Computed values

Crystal & Space group & System & Functional & Remark & Result \\
\hline
tetragonal W$_5$Mo$_3$ & #115 & - & mBEEF & doubtful & mean density of states in a window of roughly ±0.2 eV centred on E$_F$ 0.414 states/eV per atom \\
InGa2Sn & P4/mmm & - & WC & - & mean density of states in a window of roughly ±0.2 eV centred on E$_F$ 0.445 states/eV per atom \\
Sc2Pd2Ag & P4/mbm & (100) surface, 7.3 Å film & GGA-PBEsol & doubtful & mean density of states in a window of roughly ±0.2 eV centred on E$_F$ 0.940 states/eV per atom \\
tetragonal Zr$_3$W$_2$ & #139 & uniaxially strained by +1.6% along [001] & HSE & - & mean density of states in a window of roughly ±0.2 eV centred on E$_F$ 0.858 states/eV per atom; elastic strain energy 1.032 meV atom⁻¹; stress along the uniaxial loading direction (positive for tension) 1.277 GPa \\
monoclinic La$_2$CuAl$_3$ & #8 & - & GGA-PBEsol & - & mean density of states in a window of roughly ±0.2 eV centred on E$_F$ 0.482 states/eV per atom; Hill shear modulus 39.90 GPa; Hill Young's modulus E$_H$ 98.00 GPa; polarization-averaged intraband plasma energy 2.162 eV; orientationally averaged ρλ figure of merit 37.02 10⁻¹⁶ Ω m²; polycrystalline Poisson's ratio ν (Hill average) 0.228 \\
NiAs-type TiS & - & (10$\bar{1}$0) plane strained biaxially by -2.4%, remaining dimensions unchanged & HSE & doubtful: the average over energy may be far from the value at the Fermi level itself, and can even change the other way & mean density of states in a window of roughly ±0.2 eV centred on E$_F$ 0.324 states/eV per atom \\
tetragonal LaPdIn$_2$Si & #107 & shear strain of +3.6% between the [001] and [100] directions & GGA-PBEsol & - & mean density of states in a window of roughly ±0.2 eV centred on E$_F$ 0.296 states/eV per atom; elastic strain energy 3.998 meV atom⁻¹; shear stress σ$_s$ 1.632 GPa \\
MnFe5GeGa & Amm2 & - & DFT-LDA & - & mean density of states in a window of roughly ±0.2 eV centred on E$_F$ 1.072 states/eV per atom; spin polarization ratio near the Fermi energy -1.23 %; maximum site-projected spin moment 1.894 Bohr magnetons \\
hexagonal Sc$_2$SbP & #194 & - & r²SCAN & - & mean density of states in a window of roughly ±0.2 eV centred on E$_F$ 0.251 states/eV per atom \\
tetragonal Mg$_2$WCu$_3$ & #123 & fixed Mg$_2$WRh$_3$ cell & SOGGA & - & mean density of states in a window of roughly ±0.2 eV centred on E$_F$ 0.410 states/eV per atom \\
trigonal LaIrSbO$_6$ & #149 & - & vdW-DF-C09 & - & mean density of states in a window of roughly ±0.2 eV centred on E$_F$ 0.619 states/eV per atom; spin polarization ratio near the Fermi energy -59.05 %; maximum site-projected spin moment 0.514 Bohr magnetons \\
tetragonal Fe$_2$CoNi & #123 & - & WC & - & mean density of states in a window of roughly ±0.2 eV centred on E$_F$ 1.176 states/eV per atom; mean Fermi velocity ⟨v$_F$⟩ 2.382 10⁵ m/s; spin polarization ratio near the Fermi energy -74.21 %; maximum site-projected spin moment 2.656 Bohr magnetons \\